{"formula": "TaMo2N3", "sg": "R32", "xc": "DFT (LDA)", "remark": "doubtful: it includes the strain energy of another functional's geometry", "enthalpy of formation [eV per atom]": -1.04}
{"formula": "naquite (iron monosilicide)", "case": "(221) facet", "xc": "DFT-r2SCAN", "E_surf [J/m2]": 2.26}